First-principles data

cubic Mg3NF3(100) with a TiO2(100) (P4_2/mnm) overlayer | r²SCAN+rVV10 with HSE06 band edges | barrier height for holes going from TiO2 to Mg3NF3: -0.45 eV | barrier height for electrons going from Mg3NF3 to TiO2: -2.56 eV
rhombohedral Ag2TeCl6 (R-3) | r²SCAN+rVV10 | closest Te–Cl contact distance: 2.56 Å | closest Ag–Cl contact distance: 2.65 Å
monoclinic Tl2ScPaTe4 (P2/m) | HSE06 | calculated single-spin-channel band gap: 0.99 eV
hexagonal Cu5In (P-62m) | r2SCAN | spectral reflectance R(λ) at 450 nm: 54 % | spectral reflectance R(λ) at 550 nm: 75 % | spectral reflectance R(λ) at 633 nm: 87 % | spectral reflectance R(λ) at 650 nm: 88 %
Sr2CoGaN (P4/mmm) | r2SCAN | V_zz at the Sr nucleus: -8.77 ×10²¹ V/m² | EFG asymmetry (Sr): 0.79 | Sr quadrupolar coupling constant C_Q (absolute value): 64.7 MHz | highest Sr NQR frequency: 10.2 MHz | V_zz at the Co nucleus: -3.25 ×10²¹ V/m² | EFG asymmetry (Co): 0.00
triclinic MoNCl3 (molybdenum(VI) nitride trichloride) (P-1) | r²SCAN+rVV10 | average partial charge on molybdenum by Bader partitioning: 2.24 e | average partial charge on nitrogen by Bader partitioning: -0.88 e | average partial charge on chlorine by Bader partitioning: -0.45 e
cubic NbCoIrZn (F-43m) | r2SCAN | color coordinate L*: 77 | a* coordinate in CIELAB color space: 1 | CIELAB b* (+ yellow, − blue): -5 | chroma in the CIE L*a*b* colour space: 5
MgIn5 (Cmmm) | r2SCAN | d_NN(In–In): 3.23 Å | closest Mg–In contact distance: 3.23 Å
layered perovskite Rb2MgF4, mobile electrons | HSE06 + spin-orbit coupling | Seebeck coefficient (1e+18 cm⁻³ doping, 600 K): -496 μV/K | Seebeck coefficient (1e+19 cm⁻³ doping, 600 K): -300 μV/K | Seebeck coefficient (1e+20 cm⁻³ doping, 600 K): -125 μV/K
cubic BaHg (Pm-3m) | PBEsol | B_0: 29 GPa
orthorhombic LaCu (Cmcm) | r2SCAN | unscreened free-carrier plasma energy ħω_p: 3.49 eV | smallest principal Drude plasma energy ħω_p: 3.02 eV | lowest plasmon energy ħω_pl: 11.76 eV | localized surface plasmon resonance quality factor −ε_1/ε_2 at 633 nm: 0.63 | percentage of solar radiation absorbed by an opaque slab: 36 % | visible light transmittance of a 10 nm film: 34 %
monoclinic Mn2Co2Al7 (C2/m) | r2SCAN | slope of ln(magnetic moment) vs. ln(volume): 1.45 | bulk modulus of elasticity: 121 GPa
tetragonal MgInBi2 (P4/mmm) | r²SCAN+rVV10 | In quadrupolar coupling constant C_Q (absolute value): 5.26 MHz | highest In NQR frequency: 0.877 MHz | V_zz at the Bi nucleus: -31.6 ×10²¹ V/m² | EFG asymmetry (Bi): 0.00 | Bi quadrupolar coupling constant C_Q (absolute value): 323 MHz | highest Bi NQR frequency: 53.8 MHz
cubic K2Te (dipotassium telluride) (Fm-3m), (111) surface plane, K termination above Te, from the bulk band edges | r²SCAN+rVV10 | surface electron affinity χ: 1.2 eV
La2MgGeO6 (R-3), O vacancy | HSE06 | transition level (0/+2) above E_v: 3.35 eV | transition level (0/+2) below E_c: 2.64 eV
hexagonal Sc4GaSiC2 (P-6m2) | r2SCAN | absorptive part of the interband relative permittivity at 0.5 eV: 8.9 | absorptive part of the interband relative permittivity at 0.75 eV: 9.7 | absorptive part of the interband relative permittivity at 1 eV: 13 | absorptive part of the interband relative permittivity at 1.25 eV: 19 | absorptive part of the interband relative permittivity at 1.5 eV: 24 | absorptive part of the interband relative permittivity at 2 eV: 14